Simulation summary

With hybrid DFT (HSE06), we obtain for C$_{16}$H$_{14}$N$_2$OS$_2$ (space group C2) a calculated band-gap energy of 2.72 eV.